In5GaN6 (C222) was studied in r2SCAN+D3(BJ), where its volume of the conventional unit cell equals 352.5 Å³, its number of formula units Z equals 2 and its volume per atom equals 14.69 Å³.